Simulation summary

Q: What does r2SCAN meta-GGA give for monoclinic Cs2Tl2TeSe2 (space group C2/m)?
A: The r2SCAN gap without the coupling is 0.50 eV.

Q: What does r2SCAN meta-GGA give for tetragonal Rb3Ca2I2Cl5 (space group I4/mmm)?
A: The r2SCAN gap without the coupling is 4.89 eV.

Task: estimate the r2SCAN meta-GGA result for KTlCaCl4 (space group I4mm).
Answer: r2SCAN gap without the coupling 4.84 eV

Task: estimate the r2SCAN meta-GGA result for triclinic C11H12Cl2 (space group P-1).
Answer: r2SCAN gap without the coupling 4.87 eV

Task: estimate the r2SCAN meta-GGA result for C24H23BrO3 (space group P1).
Answer: r2SCAN gap without the coupling 2.87 eV

Q: What does r2SCAN meta-GGA give for trigonal Yb3Rh2H12 (space group P-3m1)?
A: The r2SCAN gap without the coupling is 0.07 eV.

Q: What does r2SCAN meta-GGA give for monoclinic PbGaBrCl4 (space group C2/m)?
A: The r2SCAN gap without the coupling is 3.86 eV.

Task: estimate the r2SCAN meta-GGA result for monoclinic Ac2UAs2N2 (space group C2/m).
Answer: r2SCAN gap without the coupling 0.80 eV